Computed values

Crystal	Symmetry	measured	Theory	Result
Sr(AsF3)(AsF6)2	P212121	-	r2SCAN shifted to the HSE06 gap	long-wavelength refractive index 1.40; ε∞ 1.95; refractive index at a wavelength of 589 nm 1.41; optical anisotropy Δn in the long-wavelength limit 0.010; 589 nm birefringence 0.011; reciprocal dispersive power 76
MgNb2Rh3Bi3	Cc	-	r2SCAN shifted to the HSE06 gap	long-wavelength refractive index 4.36; ε∞ 19.0; refractive index at a wavelength of 589 nm 5.83; optical anisotropy Δn in the long-wavelength limit 0.056; 589 nm birefringence 0.544; direct absorption onset at α = 1 μm⁻¹ 1.50 eV
La3BiO6	R-3	-	r2SCAN shifted to the HSE06 gap	long-wavelength refractive index 2.09; ε∞ 4.36; refractive index at a wavelength of 589 nm 2.15; optical anisotropy Δn in the long-wavelength limit 0.024; 589 nm birefringence 0.029; reciprocal dispersive power 25
Na2CaZn2Se4	C2/m	-	r2SCAN+rVV10 shifted to the HSE06 gap	long-wavelength refractive index 2.26; ε∞ 5.10; refractive index at a wavelength of 589 nm 2.39; optical anisotropy Δn in the long-wavelength limit 0.047; 589 nm birefringence 0.059; direct absorption onset at α = 1 μm⁻¹ 2.81 eV
C15H9NO6	P-1	-	r2SCAN+rVV10 shifted to the HSE06 gap	long-wavelength refractive index 1.93; ε∞ 3.72; refractive index at a wavelength of 589 nm 2.05; optical anisotropy Δn in the long-wavelength limit 0.568; 589 nm birefringence 0.662; direct absorption onset at α = 1 μm⁻¹ 2.60 eV
cubic KCaCl3	-	KCaCl3 (chlorocalcite, Pnma): refractive index 1.568 (at 589 nm, mean index, very low birefringence)	r2SCAN+rVV10 shifted to the HSE06 gap	long-wavelength refractive index 1.61; ε∞ 2.58; refractive index at a wavelength of 589 nm 1.63; reciprocal dispersive power 45; direct absorption onset at α = 1 μm⁻¹ 6.46 eV; calculated onset energy in excess of the band gap Eg 0.32 eV
CsNaMg2Bi2	P4mm	-	r2SCAN+rVV10 shifted to the HSE06 gap	long-wavelength refractive index 3.06; ε∞ 9.39; refractive index at a wavelength of 589 nm 3.72; optical anisotropy Δn in the long-wavelength limit 0.187; 589 nm birefringence 0.033; direct absorption onset at α = 1 μm⁻¹ 0.81 eV
Cu7V6O19	P-1	-	r2SCAN+U shifted to the HSE06 gap	long-wavelength refractive index 3.15; ε∞ 9.94; refractive index at a wavelength of 589 nm 4.16; optical anisotropy Δn in the long-wavelength limit 0.265; 589 nm birefringence 0.742; direct absorption onset at α = 1 μm⁻¹ 1.72 eV
Al9CrO12(BO3)2	P1	-	r2SCAN+U shifted to the HSE06 gap	long-wavelength refractive index 1.60; ε∞ 2.56; refractive index at a wavelength of 589 nm 1.61; optical anisotropy Δn in the long-wavelength limit 0.025; 589 nm birefringence 0.026; reciprocal dispersive power 73
Cs3Mn2SnBr9	P-3m1	-	r2SCAN+U+rVV10 shifted to the HSE06 gap	long-wavelength refractive index 1.99; ε∞ 3.95; refractive index at a wavelength of 589 nm 2.08; optical anisotropy Δn in the long-wavelength limit 0.002; 589 nm birefringence 0.003; reciprocal dispersive power 13
CaTeO3	P21	-	r2SCAN shifted to the HSE06 gap	long-wavelength refractive index 1.85; ε∞ 3.41; refractive index at a wavelength of 589 nm 1.89; optical anisotropy Δn in the long-wavelength limit 0.078; 589 nm birefringence 0.086; reciprocal dispersive power 29
Ca2ZnSb2	P21/c	-	r2SCAN+rVV10 shifted to the HSE06 gap	long-wavelength refractive index 3.39; ε∞ 11.5; refractive index at a wavelength of 589 nm 4.47; optical anisotropy Δn in the long-wavelength limit 0.089; 589 nm birefringence 0.477; direct absorption onset at α = 1 μm⁻¹ 1.58 eV
Na2HfSe2S	C2/m	-	r2SCAN shifted to the HSE06 gap	long-wavelength refractive index 2.45; ε∞ 6.01; refractive index at a wavelength of 589 nm 2.67; optical anisotropy Δn in the long-wavelength limit 0.160; 589 nm birefringence 0.247; direct absorption onset at α = 1 μm⁻¹ 2.93 eV
Bi2SeS2	Immm	-	r2SCAN+rVV10 shifted to the HSE06 gap	long-wavelength refractive index 3.81; ε∞ 14.5; refractive index at a wavelength of 589 nm 4.86; optical anisotropy Δn in the long-wavelength limit 0.193; 589 nm birefringence 1.404; direct absorption onset at α = 1 μm⁻¹ 1.38 eV
SnF3	C2/c	-	r2SCAN shifted to the HSE06 gap	long-wavelength refractive index 1.62; ε∞ 2.62; refractive index at a wavelength of 589 nm 1.65; optical anisotropy Δn in the long-wavelength limit 0.025; 589 nm birefringence 0.029; reciprocal dispersive power 31
Cd2GeTe4	I-4	-	r2SCAN+rVV10 shifted to the HSE06 gap	long-wavelength refractive index 3.07; ε∞ 9.43; refractive index at a wavelength of 589 nm 4.00; optical anisotropy Δn in the long-wavelength limit 0.039; 589 nm birefringence 0.227; direct absorption onset at α = 1 μm⁻¹ 1.37 eV
Cs2TmNpSe4	P2/m	-	r2SCAN+rVV10 shifted to the HSE06 gap	long-wavelength refractive index 2.33; ε∞ 5.43; refractive index at a wavelength of 589 nm 2.52; optical anisotropy Δn in the long-wavelength limit 0.243; 589 nm birefringence 0.275; direct absorption onset at α = 1 μm⁻¹ 1.53 eV
Cr2TiO5	C2/c	-	r2SCAN+U shifted to the HSE06 gap	long-wavelength refractive index 2.33; ε∞ 5.41; refractive index at a wavelength of 589 nm 2.43; optical anisotropy Δn in the long-wavelength limit 0.151; 589 nm birefringence 0.173; reciprocal dispersive power 15
Ba2YPuO6	C2/m	-	r2SCAN shifted to the HSE06 gap	long-wavelength refractive index 2.01; ε∞ 4.02; refractive index at a wavelength of 589 nm 2.05; optical anisotropy Δn in the long-wavelength limit 0.016; 589 nm birefringence 0.016; reciprocal dispersive power 33
Na2USnSe4	P2/m	-	r2SCAN+rVV10 shifted to the HSE06 gap	long-wavelength refractive index 2.70; ε∞ 7.27; refractive index at a wavelength of 589 nm 3.14; optical anisotropy Δn in the long-wavelength limit 0.388; 589 nm birefringence 0.852; direct absorption onset at α = 1 μm⁻¹ 1.82 eV
Na3Np3ZrS8	R-3m	-	r2SCAN shifted to the HSE06 gap	long-wavelength refractive index 2.64; ε∞ 6.98; refractive index at a wavelength of 589 nm 2.76; optical anisotropy Δn in the long-wavelength limit 0.650; 589 nm birefringence 0.688; direct absorption onset at α = 1 μm⁻¹ 1.29 eV
AcUZrS6	P-31c	-	r2SCAN+rVV10 shifted to the HSE06 gap	long-wavelength refractive index 2.47; ε∞ 6.10; refractive index at a wavelength of 589 nm 2.64; optical anisotropy Δn in the long-wavelength limit 0.123; 589 nm birefringence 0.161; direct absorption onset at α = 1 μm⁻¹ 3.05 eV